Simulation summary

[r²SCAN+rVV10] CaMn2N2 in P-3m1: calculated density = 4.74 g/cc, energy relative to competing phases = 60 meV atom⁻¹, atomization energy per atom = 4.53 eV per atom
[r²SCAN] parascandolaite (potassium magnesium fluoride), pressure: 9 GPa (remark: doubtful): reciprocal of the direction-averaged inverse hole effective mass = 2.323 m_0